We ran PBEsol on Co2Pt2Fe (Imm2) and found that its density of states within about 0.2 eV of the Fermi level is 0.893 states/eV per atom, its spin polarisation near the Fermi level is -45.47 % and its largest spin moment on one atom is 2.754 μB.
We ran r2SCAN on Ti3Co5Al2 (P4/mmm) ((001) in-plane biaxial strain of +2.4%) and found that its density of states within about 0.2 eV of the Fermi level is 0.391 states/eV per atom, its spin polarisation near the Fermi level is 85.70 % and its largest spin moment on one atom is 1.274 μB.
We ran BLYP on ordered Ta1.5Nb1.5Pt (R32) (remark: doubtful: the average over energy may be far from the value at the Fermi level itself, and can even change the other way) and found that its density of states within about 0.2 eV of the Fermi level is 1.209 states/eV per atom.
When TiTa4 (Fmmm) is calculated with PBEsol, the density of states within about 0.2 eV of the Fermi level is 1.529 states/eV per atom.
When TaSi2 (Cmcm) is calculated with MS0, the density of states within about 0.2 eV of the Fermi level is 0.382 states/eV per atom.
We ran PBEsol on V6CrMn (Cmmm) and found that its density of states within about 0.2 eV of the Fermi level is 1.095 states/eV per atom.
We ran rev-vdW-DF2 on RhSn2 (Fm-3m) (+1% biaxial strain in the (001) plane) and found that its density of states within about 0.2 eV of the Fermi level is 0.447 states/eV per atom, its mean Fermi velocity is 7.471 10⁵ m/s, its energy relative to the unstrained cell is 2.000 meV/atom and its mean in-plane stress, positive in tension is 1.361 GPa.
When CrIr (P4/mmm) (on the lattice of VIr) is calculated with GAM, the density of states within about 0.2 eV of the Fermi level is 1.166 states/eV per atom, the mean Fermi velocity is 4.343 10⁵ m/s, the spin polarisation near the Fermi level is 23.60 %, the shear modulus (Hill average) is 129.6 GPa, the Young's modulus (Hill average) is 289.1 GPa and the elastic constant C11 is 343.1 GPa.